Simulation summary

The P-N pair (P(N)–N(i)) in wurtzite gallium mononitride was studied in DFT-HSE06, where its (+/0) defect level above the top of the valence band equals 1.80 eV, its (+/0) defect level below the bottom of the conduction band equals 1.40 eV, its (0/-) defect level above the top of the valence band equals 2.84 eV and its (0/-) defect level below the bottom of the conduction band equals 0.36 eV.

Nb at the Sn position (NbSn) in cubic SnS2 (stannic sulfide) (Fd-3m) was studied in DFT-HSE06 (remark: further charges may be stable), where its (+/0) defect level above the top of the valence band equals 1.27 eV, its (+/0) defect level below the bottom of the conduction band equals 0.81 eV, its (0/-) defect level above the top of the valence band equals 1.66 eV and its (0/-) defect level below the bottom of the conduction band equals 0.42 eV.

Within DFT-HSE06, Si on Ga's site in Ba2GaNbO6 (Fm-3m) (remark: further charges may be stable) is found to have a (+/0) defect level above the top of the valence band of 4.05 eV and a (+/0) defect level below the bottom of the conduction band of 0.76 eV.

Interstitial Mg in rock-salt MgSe (Fm-3m) was studied in r2SCAN with HSE06 band edges (remark: further charges may be stable), where its (2+/+) defect level above the top of the valence band equals 2.60 eV, its (2+/+) defect level below the bottom of the conduction band equals 0.06 eV, its (+/0) defect level above the top of the valence band equals 2.64 eV and its (+/0) defect level below the bottom of the conduction band equals 0.01 eV.